Simulation summary

orthorhombic Ag1 Ba1 Cu1 Se2 (space group Cmme)
functional: HSE12+SOC
unit cell volume (Z = 4): 493.0 Å³

Cs2LaGaBr6 (space group R-3)
functional: DFT-r2SCAN
cell volume (hexagonal axes, Z = 3): 1223 Å³
volume per atom: 40.76 Å³

tetragonal Au1 Pd2 Y1 (space group P4/mmm)
functional: r2SCAN+rVV10
unit cell volume (4 atoms): 70.20 Å³

stannite Cu2HgGeTe4
functional: DFT-HSE06
volume of the unit cell: 460.1 Å³
number of atoms in the cell: 16

tetragonal C2 Ti1 V1 (space group P4/mmm)
functional: DFT (LDA)
unit cell volume: 36.33 Å³
number of atoms in the cell: 4
volume per atom: 9.083 Å³

cubic Mn1 Ta2 Ti1 (space group F-43m)
functional: DFT-r2SCAN
volume of the unit cell (Z = 4): 264.5 Å³
volume per atom: 16.53 Å³

rhombohedral Al1 Ga3 N4 (space group R-3m)
functional: MACE-MPA-0 (machine-learned potential)
unit cell volume (hexagonal axes): 225.0 Å³
number of atoms in the cell: 24

orthorhombic Cd1 Mg1 Se2 (space group Pmc21)
functional: PET-OMAD-S+D3(BJ) (machine-learned potential)
conventional cell volume: 210.0 Å³
number of formula units Z: 2
volume per atom: 26.25 Å³

rhombohedral Cl12 Cs3 In2 Li2 Rb1 (space group R3m)
functional: SevenNet-0 (machine-learned potential)
unit cell volume (hexagonal axes, 60 atoms): 1759 Å³
volume per atom: 29.32 Å³

tetragonal Se4 Sn1 Tl2 Zn1 (space group I-42m)
functional: DFT-HSE06
unit cell volume (Z = 2): 449.0 Å³
volume per atom: 28.06 Å³

NaCl-type HfC
functional: PET-OMATPES (a learned potential that was trained on r2SCAN), at its own relaxed structure and not DFT's
unit cell volume (8 atoms): 99.52 Å³
volume per atom: 12.44 Å³

cubic Li4 O4 Ti1 (space group P-43m)
functional: DFT-HSE06
unit-cell volume (Z = 1): 84.69 Å³